| compound | symmetry | theory | result |
|---|---|---|---|
| CoCrVO7 | P1, #1 | r²SCAN | conventional cell volume 119.7 Å³; number of atoms in the cell 10; volume per atom 11.97 Å³ |
| Ga7As6Sb | R3m, #160 | PBEsol | conventional cell volume (hexagonal axes, Z = 3) 987.0 Å³ |